{"compound": "YSc(BO3)2", "space_group": "R-3, #148", "method": "r2SCAN", "average volume per atom [A^3/atom]": 10.9}
{"compound": "KHg2-type SrAl2", "method": "r2SCAN", "DOS near EF (about ±0.4 eV) [states/eV per atom]": 0.281, "ρ × λ (directional average) [10⁻¹⁶ Ω m²]": 58.60}
{"compound": "TlYBr4", "space_group": "C2/m, #12", "method": "r²SCAN+rVV10", "EFG Vzz (Tl) [×10²¹ V/m²]": -9.36, "asymmetry parameter η of the Tl EFG tensor": 0.84, "EFG Vzz (Y) [×10²¹ V/m²]": -6.42, "asymmetry parameter η of the Y EFG tensor": 0.62}
{"compound": "Ir3Ge", "space_group": "Pm-3m, #221", "system": "lattice fixed to that of Ni3Ge", "method": "SevenNet-l3i5 (machine-learned potential)", "longitudinal acoustic velocity (polycrystalline average) [km/s]": 6.919, "transverse elastic wave velocity in the polycrystal [km/s]": 2.144, "Debye temperature ΘD from the average sound velocity [K]": 323.5}